DFT results

HSE06 gives the Be_Si–As_Si center in 4H-silicon carbide in P6_3mc a pair binding energy ((As_Si–Be_Si)^{0} formed from As_Si^{+1} + Be_Si^{-1}, positive if bound) of 0.56 eV and a pair binding energy ((As_Si–Be_Si)^{-1} formed from As_Si^{+1} + Be_Si^{-2}, positive if bound) of 0.98 eV.